{"compound": "RhSnTe", "space_group": "P21/c, no. 14", "method": "r2SCAN+rVV10 with the gap of HSE06, with independent particles", "film's extinction coefficient k at 248 nm": 2.76, "film's refractive index n at 248 nm": 2.17}
{"compound": "tetragonal copper chromite", "space_group": "I41/amd, no. 141", "method": "r2SCAN+U with the gap of HSE06, with independent particles", "film's extinction coefficient k at 248 nm": 0.33, "film's refractive index n at 248 nm": 2.42}
{"compound": "Rb2Cu9CdV6O26", "space_group": "Pm, no. 6", "method": "r2SCAN+U with the gap of HSE06, with independent particles", "film's extinction coefficient k at 248 nm": 0.55, "film's refractive index n at 248 nm": 2.61}
{"compound": "InGaN2", "space_group": "I-42d, no. 122", "method": "r2SCAN with the gap of HSE06, with independent particles", "film's extinction coefficient k at 248 nm": 0.52, "film's refractive index n at 248 nm": 2.62}
{"compound": "TiWRe", "space_group": "P4mm, no. 99", "method": "r2SCAN, with independent particles", "film's extinction coefficient k at 248 nm": 3.73, "film's refractive index n at 248 nm": 2.56}